First-principles data

With DFT (r2SCAN), we obtain for chalcopyrite cadmium tin arsenide (biaxially strained by -0.5% in the (100) plane) a cell volume per atom of 28.2 Å³ per atom.

With DFT (r2SCAN), we obtain for α-V₃S a ħω_ph at 50% of cumulative ρ(77 K) of 20 meV.